{"compound": "O₄SnTi", "space_group": "Cm", "method": "r²SCAN", "average LO phonon energy [meV]": 77}